We ran r2SCAN+rVV10 on ZrP2Se6 in R3 (at 600 K) and found that its 100 × F_cubic/F_harmonic at classical thermal displacements is 24, its 100 × τ_4ph⁻¹/τ_total⁻¹ for heat-carrying modes is 13 and its tunnelling contribution as a percentage of thermal conductivity is 10.
We ran r²SCAN on GaAl3N4 in Cm, #8 (T/K = 300) and found that its 100 × F_cubic/F_harmonic at classical thermal displacements is 13, its 100 × τ_4ph⁻¹/τ_total⁻¹ for heat-carrying modes is 2 and its tunnelling contribution as a percentage of thermal conductivity is 0.00.
We ran r2SCAN+U on La2AlCrO6 in C2/m, #12 (T/K = 600) and found that its 100 × F_cubic/F_harmonic at classical thermal displacements is 18, its 100 × τ_4ph⁻¹/τ_total⁻¹ for heat-carrying modes is 18 and its tunnelling contribution as a percentage of thermal conductivity is 26.
We ran r²SCAN on LiSrGaN2 in C2/m, #12 (T/K = 600) and found that its 100 × F_cubic/F_harmonic at classical thermal displacements is 24, its 100 × τ_4ph⁻¹/τ_total⁻¹ for heat-carrying modes is 16 and its tunnelling contribution as a percentage of thermal conductivity is 36.